[r²SCAN+U] IrVO5 (space group #15): cell volume V (28 atoms) = 366.5 Å³, volume per atom = 13.09 Å³
[r²SCAN+U] ZnNiW2O8 (space group #13): unit cell volume (Z = 2) = 260.2 Å³
[PBEsol] Ba2PtCoSb2 (space group #187): unit cell volume = 168.9 Å³, number of formula units Z = 1
[PET-OMat-S (machine-learned potential)] VFeO3 (space group #146): volume of the conventional unit cell (hexagonal axes, 30 atoms) = 319.0 Å³, volume per atom = 10.63 Å³